DFT results

When the Zr-Ag-Ga compound ZrAgGa2 [P4/mmm] is calculated with sX-LDA, the DOS near E_F (about ±0.2 eV) is 0.291 states/eV per atom and the mean Fermi speed is 7.437 10⁵ m/s.

When IrNi [R-3m] is calculated with SCAN, the DOS near E_F (about ±0.2 eV) is 1.167 states/eV per atom and the mean Fermi speed is 4.275 10⁵ m/s.

When B19 WIr [Pmma] (+1.12% shear strain between [001] and [100]) is calculated with DFT-PBEsol, the DOS near E_F (about ±0.2 eV) is 0.611 states/eV per atom, the mean Fermi speed is 5.534 10⁵ m/s, the strain energy per atom is 1.076 meV atom⁻¹ and the stress in shear is 2.094 GPa.

When CrO [P-62m] is calculated with TASK (remark: not the ground state), the DOS near E_F (about ±0.2 eV) is 0.626 states/eV per atom, the spin polarization near the Fermi level is 86.20 % and the maximum local spin moment is 3.823 μ_B.

When PdPt2NiGe2 [P3m1] is calculated with WC, the DOS near E_F (about ±0.2 eV) is 0.379 states/eV per atom.

We ran DFT-PBEsol on CuInGe2O6 [R3] and found that its DOS near E_F (about ±0.2 eV) is 0.466 states/eV per atom.

We ran LAK on the Ti-Pt-Al compound TiPt4Al [Cmmm] (+2% biaxial strain in the (001) plane) and found that its DOS near E_F (about ±0.2 eV) is 0.392 states/eV per atom.

When Ca2AuPd [P4/mmm] is calculated with BLYP, the DOS near E_F (about ±0.2 eV) is 0.436 states/eV per atom, the mean Fermi speed is 6.759 10⁵ m/s, the modulus of rigidity (Hill average) is 26.33 GPa, the VRH-averaged elastic modulus E is 67.70 GPa, the second-order elastic constant C11 is 87.42 GPa and the second-order elastic constant C12 is 34.66 GPa.

We ran MN15-L on L12 CrPt3 and found that its DOS near E_F (about ±0.2 eV) is 1.300 states/eV per atom, its mean Fermi speed is 3.381 10⁵ m/s, its spin polarization near the Fermi level is 52.63 % and its maximum local spin moment is 3.625 μ_B. In the lab, CrPt3 (Pm-3m) shows an ordered moment of 2.22 μB (for Cr, 300 K, ordered alloy).

We ran SG4 on the scandium cobalt tin germanide Sc2CoSnGe [C2/m] and found that its DOS near E_F (about ±0.2 eV) is 0.619 states/eV per atom.

We ran DFT-PBEsol on the Mn-Co-Zn compound MnCo2Zn4 [R-3m] and found that its DOS near E_F (about ±0.2 eV) is 0.475 states/eV per atom, its spin polarization near the Fermi level is 15.30 %, its modulus of rigidity (Hill average) is 49.91 GPa, its VRH-averaged elastic modulus E is 133.8 GPa, its second-order elastic constant C11 is 277.7 GPa and its second-order elastic constant C12 is 117.0 GPa.

When CrCo2Ge [P4/mmm] (-0.8% biaxial strain in the (110) plane) is calculated with DFT-PBEsol, the DOS near E_F (about ±0.2 eV) is 0.510 states/eV per atom, the mean Fermi speed is 2.390 10⁵ m/s, the spin polarization near the Fermi level is 94.69 %, the maximum local spin moment is 1.960 μ_B, the strain energy per atom is 1.326 meV atom⁻¹ and the average in-plane stress (σ_xx + σ_yy)/2 (tensile > 0) is -2.089 GPa.

When VRh3 [Pm-3m] (+0.75% uniaxial strain along [111]) is calculated with DFT-PBEsol, the DOS near E_F (about ±0.2 eV) is 0.589 states/eV per atom, the mean Fermi speed is 4.884 10⁵ m/s, the strain energy per atom is 1.206 meV atom⁻¹ and the σ (uniaxial, tension positive) is 3.859 GPa.

We ran DFT-PBEsol on orthorhombic tungsten diphosphide and found that its DOS near E_F (about ±0.2 eV) is 0.181 states/eV per atom.

We ran WC on Nb3Au [Pm-3n] (+3% biaxial strain in the (111) plane) and found that its DOS near E_F (about ±0.2 eV) is 1.387 states/eV per atom, its strain energy per atom is 19.42 meV atom⁻¹ and its average in-plane stress (σ_xx + σ_yy)/2 (tensile > 0) is 5.954 GPa.

When MnNi2Al4 [R-3m] is calculated with DFT (r2SCAN), the DOS near E_F (about ±0.2 eV) is 0.378 states/eV per atom, the spin polarization near the Fermi level is -7.48 % and the maximum local spin moment is 3.349 μ_B.

When Y3PBi2 [P-3m1] is calculated with DFT (r2SCAN), the DOS near E_F (about ±0.2 eV) is 0.191 states/eV per atom.

When the Mg-Ag-Zn compound MgAgZn2 [I-4m2] is calculated with DFT-PBEsol, the DOS near E_F (about ±0.2 eV) is 0.245 states/eV per atom, the mean Fermi speed is 10.61 10⁵ m/s, the modulus of rigidity (Hill average) is 19.68 GPa, the VRH-averaged elastic modulus E is 54.53 GPa, the second-order elastic constant C11 is 98.79 GPa and the second-order elastic constant C12 is 65.04 GPa.

When B19 MoRh (+2% biaxial strain in the (100) plane) is calculated with DFT (r2SCAN), the DOS near E_F (about ±0.2 eV) is 0.841 states/eV per atom, the mean Fermi speed is 4.723 10⁵ m/s, the strain energy per atom is 17.97 meV atom⁻¹ and the average in-plane stress (σ_xx + σ_yy)/2 (tensile > 0) is 9.555 GPa.

When titanium monoselenide [P63/mmc] (+1% uniaxial strain along [0001], other dimensions held) is calculated with LDA (VWN), the DOS near E_F (about ±0.2 eV) is 0.560 states/eV per atom and the mean Fermi speed is 2.467 10⁵ m/s.

When Cu2VS4 [P-42m] (+1.6% biaxial strain in the (001) plane) is calculated with HSE06+D3(BJ), the DOS near E_F (about ±0.2 eV) is 0.576 states/eV per atom, the strain energy per atom is 3.267 meV atom⁻¹ and the average in-plane stress (σ_xx + σ_yy)/2 (tensile > 0) is 1.753 GPa.

We ran mBEEF on the Mo-Ag-Cu compound Mo2Ag2Cu [I4mm] and found that its DOS near E_F (about ±0.2 eV) is 0.662 states/eV per atom.

We ran PBEsol+D3 on Al3PAs2 [P-3m1] (remark: doubtful) and found that its DOS near E_F (about ±0.2 eV) is 0.355 states/eV per atom.

When the (0 1 0) facet of WSi2C3 [Imm2] (14.3 Å film) is calculated with r²SCAN+SOC, the DOS near E_F (about ±0.2 eV) is 0.254 states/eV per atom.

When the strontium lanthanum silver phosphide SrLaAg2P2 [P-3m1] is calculated with rSCAN, the DOS near E_F (about ±0.2 eV) is 0.340 states/eV per atom.

When a sheet of NbTe2 [P63/mmc] (3 layers) is calculated with rev-vdW-DF2, the DOS near E_F (about ±0.2 eV) is 0.703 states/eV per atom.

When Ta2Ir5Co [Amm2] (+1% biaxial strain in the (001) plane) is calculated with DFT (r2SCAN), the DOS near E_F (about ±0.2 eV) is 0.443 states/eV per atom, the strain energy per atom is 5.864 meV atom⁻¹ and the average in-plane stress (σ_xx + σ_yy)/2 (tensile > 0) is 6.452 GPa.

We ran DFT-PBEsol on Mo2SiGe3 [Cm] (remark: doubtful: the average over energy may be far from the value at the Fermi level itself, and can even change the other way) and found that its DOS near E_F (about ±0.2 eV) is 0.175 states/eV per atom.

When a (100) film of AuAg4In (about 13 Å thick (on the ordered crystal's own axes)) is calculated with hybrid DFT (HSE06), the DOS near E_F (about ±0.2 eV) is 0.237 states/eV per atom.

We ran r²SCAN+SOC on the calcium rhodium germanide CaRh2Ge2 [P4/nmm] and found that its DOS near E_F (about ±0.2 eV) is 0.420 states/eV per atom.

We ran MS0 on the Hf-Ti-Mo compound HfTi2Mo [Immm] (on the lattice of HfTi2Cr) and found that its DOS near E_F (about ±0.2 eV) is 1.025 states/eV per atom and its mean Fermi speed is 3.374 10⁵ m/s.

When molybdenum diphosphide [Cmc21] (-1.5% uniaxial strain along [100]) is calculated with r²SCAN-L, the DOS near E_F (about ±0.2 eV) is 0.168 states/eV per atom, the strain energy per atom is 2.988 meV atom⁻¹ and the σ (uniaxial, tension positive) is -4.113 GPa.